DFT results

r2SCAN gives FeNi4Pt4 (I4/mmm) a mean Bader charge (Fe) of 0.81 e, a mean Bader charge (Ni) of 0.28 e and a mean Bader charge (Pt) of -0.48 e.
r²SCAN+rVV10 predicts that C₁₃H₁₆N₄O₃ (P1̄) has a mean Bader charge (C) of 0.45 e, a mean Bader charge (H) of 0.13 e, a mean Bader charge (O) of -1.20 e and a mean Bader charge (N) of -1.07 e.
r2SCAN gives Hf2PdAg3 (P4mm) a mean Bader charge (Hf) of 1.65 e, a mean Bader charge (Pd) of -1.07 e and a mean Bader charge (Ag) of -0.74 e.
r2SCAN predicts that PdSe₂ (C2/m) has a mean Bader charge (Pd) of 0.23 e and a mean Bader charge (Se) of -0.12 e.